Within PBEsol, GeSi3O8 in Immm is found to have a conventional cell volume (24 atoms) of 197.7 Å³.
Within HSE06, FeTiV₃Zr in R3m, no. 160 is found to have a conventional cell volume (hexagonal axes, 18 atoms) of 264.9 Å³ and a volume per atom of 14.72 Å³.
Within PBE, AgF₈Hg in Imm2, no. 44 is found to have a conventional cell volume of 383.6 Å³, a number of atoms in the cell of 20 and a volume per atom of 19.18 Å³.
Within r2SCAN+rVV10, 3R-MoTe₂ is found to have a conventional cell volume (hexagonal axes) of 232.4 Å³ and a number of formula units Z of 3.
Within r2SCAN+rVV10, Cu₃NbPo₄ in P4̄3m, no. 215 is found to have a conventional cell volume of 220.2 Å³ and a number of formula units Z of 1.
AlErSi₂ in P3̄m1, no. 164 was studied in PET-OMat-S (machine-learned potential), where its conventional cell volume equals 154.8 Å³ and its number of atoms in the cell equals 8.
Within PBEsol, NbV₃ in Cmcm, no. 63 is found to have a conventional cell volume (Z = 4) of 226.4 Å³.
Within r²SCAN, LiPd₂Sn in Fm3̄m, no. 225 is found to have a conventional cell volume (Z = 4) of 250.4 Å³.
N₅Sn₂Ti₃ in C2/m, no. 12 was studied in PBEsol, where its conventional cell volume (20 atoms) equals 237.8 Å³.
Within r2SCAN+D3(BJ), PtS₄Ta in P2/m, no. 10 is found to have a conventional cell volume of 119.3 Å³ and a number of formula units Z of 1.
Within r²SCAN, Tl3BiAs2 in P3m1 is found to have a conventional cell volume of 173.6 Å³, a number of atoms in the cell of 6 and a volume per atom of 28.93 Å³.
Within MS-PBEl, C₄Nb₂SiZr in P3m1, no. 156 is found to have a conventional cell volume of 110.3 Å³ and a number of atoms in the cell of 8.
Within PBEsol, lautite (AsCuS) in Pnma, no. 62 is found to have a conventional cell volume (12 atoms) of 232.4 Å³.
Within EAM (force field), Cu₃Ni₄W in I4/mmm, no. 139 is found to have a conventional cell volume of 186.5 Å³ and a number of atoms in the cell of 16.
Within r²SCAN, Mn₂O₃ in Im3̄, no. 204 is found to have a conventional cell volume of 394.8 Å³ and a number of atoms in the cell of 40.
Within PBEsol, EuPd₅ in P6/mmm, no. 191 is found to have a conventional cell volume (6 atoms) of 106.0 Å³ and a volume per atom of 17.67 Å³.